Calculated properties

* Ba3Mg2Cu2Bi4 (P-3m1): HSE06 theoretical E_gap 0.53 eV
* tetragonal Ca3Ni2In5 (P4/mbm, #127): r2SCAN theoretical E_gap 0.00 eV
* monoclinic Sn3S5 (P21/m, #11): r2SCAN+rVV10 theoretical E_gap 0.72 eV
* monoclinic Cu2GeTeS2 (Cm, #8): HSE06 theoretical E_gap 0.00 eV